Hg₂Cd(112) (I4/mmm, #139) by r2SCAN -> surface energy γ 0.41 J m-2
tungsten mononitride(10-10) (P6₃mc, #186), 10.0 Å slab by r2SCAN (remark: doubtful: the cells may differ in a second way, such as a distortion that only some of them made, so their differences needn't come from the stated change) -> surface energy γ 1.17 J m-2
CdZnTe₂(11-20) (P3m1, #156), 6.7 Å slab by PET-OMAD-S (machine-learned potential) -> surface energy γ 0.24 J m-2
Nb₂CN(001) (Pmmn, #59), 18.8 Å slab by PET-OMAD-S (machine-learned potential) -> surface energy γ 2.01 J m-2
Cs₂ZrPAs(100) (Immm, #71), 7.8 Å slab by PET-OMat-S (machine-learned potential) -> surface energy γ 0.24 J m-2
CoNi₃(0001) (P6₃/mmc, #194), 4.0 Å slab by LDA (remark: doubtful: it includes the strain energy of another functional's geometry) -> surface energy γ 2.49 J m-2
ScAuGe(10-12) (P6₃mc, #186) by r2SCAN -> surface energy γ 1.26 J m-2
CoFe(11-20) (R-3m, #166), 6.3 Å slab by PBE -> surface energy γ 2.34 J m-2
marcasite-type osmium diantimonide(001) by r2SCAN+rVV10 -> surface energy γ 1.74 J m-2
Hg3Zn (P63/m), (10-11) surface by r2SCAN -> surface energy γ 0.27 J m-2
Cs₂TiCl₃Br₃(11-20) (R3m, #160), 3.7 Å slab by PBEsol -> surface energy γ 0.11 J m-2
PdPtCu (C2/m), (13-1) surface by r2SCAN -> surface energy γ 1.65 J m-2
HfTi₃N₄(110) (P4/mmm, #123), 8.7 Å slab by PET-OMAD-S (machine-learned potential) -> surface energy γ 1.31 J m-2
antimony telluride(100) (Immm, #71), 6.5 Å slab by PBEsol -> surface energy γ 0.28 J m-2
Ti₅SiSb₂(101) (I4/mcm, #140) by r2SCAN -> surface energy γ 1.66 J m-2
TeSe(100) (C2, #5), 11.0 Å slab by PBE -> surface energy γ 0.35 J m-2
Ba₂SbH(100) (P4/nmm, #129) by r2SCAN+rVV10 -> surface energy γ 0.60 J m-2
thorium nitride iodide(001) (P4/nmm, #129) by r2SCAN+D4 -> surface energy γ 0.11 J m-2
ScVGe2 (Pmn21), (100) surface, 3.7 Å film by LDA (remark: doubtful: it includes the strain energy of another functional's geometry) -> surface energy γ 1.70 J m-2
rhombohedral BiI3 (R-3), (10-14) surface by optB86b-vdW -> surface energy γ 0.23 J m-2
CoNiGe₂Si₂(11-20) (R-3m, #166), 3.9 Å slab by PET-OMat-S (machine-learned potential) -> surface energy γ 1.16 J m-2
LuPd2Si2 (I4/mmm), (101) surface by r2SCAN -> surface energy γ 1.65 J m-2
KIr₂B₂H(001) (I4mm, #107) by r2SCAN -> surface energy γ 0.47 J m-2
NaI (Fm-3m), (110) surface, 11.3 Å film by PBEsol -> surface energy γ 0.23 J m-2